Within DFT (r2SCAN), tetragonal ThMg2Sn2 intermetallic in #123 is found to have a magnetic moment per formula unit of 0.00 μB. Within DFT (r2SCAN), Li4Zr5N7 in P-3m1 is found to have a net moment per formula unit of 0.00 μB.